orthorhombic Mg₂Sr (Imma)
functional: r2SCAN
average Bader volume per Sr atom: 25.1 Å3
average Bader volume per Mg atom: 37.1 Å3

tetragonal Ti₂SrBaOSe₂F₂ (I4mm)
functional: r2SCAN
average Bader volume per Ba atom: 23.9 Å3
average Bader volume per Sr atom: 17.4 Å3
average Bader volume per Ti atom: 11.0 Å3
average Bader volume per O atom: 13.2 Å3
average Bader volume per Se atom: 31.0 Å3
average Bader volume per F atom: 14.4 Å3

monoclinic Ga₂Au₃Ag (C2/c)
functional: r2SCAN
average Bader volume per Ag atom: 17.4 Å3
average Bader volume per Au atom: 21.1 Å3
average Bader volume per Ga atom: 13.2 Å3

monoclinic Ti₄CeSr₃O₁₂ (Pm)
functional: r²SCAN+U
average Bader volume per Sr atom: 15.5 Å3
average Bader volume per Ce atom: 17.0 Å3
average Bader volume per Ti atom: 6.8 Å3
average Bader volume per O atom: 12.4 Å3

orthorhombic RuBr₃ (ruthenium tribromide) (Pmmn)
functional: r²SCAN+rVV10
average Bader volume per Ru atom: 14.0 Å3
average Bader volume per Br atom: 30.6 Å3

LaNiRhIn (Pmma)
functional: r2SCAN
average Bader volume per La atom: 22.1 Å3
average Bader volume per Ni atom: 14.0 Å3
average Bader volume per Rh atom: 18.8 Å3
average Bader volume per In atom: 26.4 Å3

Fe2Pd6Cu (Fmmm)
functional: r2SCAN
average Bader volume per Fe atom: 10.2 Å3
average Bader volume per Pd atom: 15.9 Å3
average Bader volume per Cu atom: 11.0 Å3

orthorhombic GaSc₄GeO (Cmcm)
functional: r2SCAN
average Bader volume per Sc atom: 12.1 Å3
average Bader volume per Ga atom: 33.9 Å3
average Bader volume per Ge atom: 34.1 Å3
average Bader volume per O atom: 11.7 Å3

trigonal PtRb₂As₂S₆ (P-3)
functional: r²SCAN+rVV10
average Bader volume per Rb atom: 27.0 Å3
average Bader volume per Pt atom: 15.8 Å3
average Bader volume per As atom: 18.7 Å3
average Bader volume per S atom: 27.3 Å3

trigonal AlMgLiH₆ (P321)
functional: r2SCAN
average Bader volume per Li atom: 3.4 Å3
average Bader volume per Mg atom: 5.9 Å3
average Bader volume per Al atom: 4.4 Å3
average Bader volume per H atom: 10.9 Å3

Tl3ThF7 (Cm)
functional: r2SCAN
average Bader volume per Tl atom: 30.7 Å3
average Bader volume per Th atom: 18.0 Å3
average Bader volume per F atom: 16.3 Å3

Hf3SiO8 (I-42m)
functional: r2SCAN
average Bader volume per Hf atom: 9.8 Å3
average Bader volume per Si atom: 2.8 Å3
average Bader volume per O atom: 11.8 Å3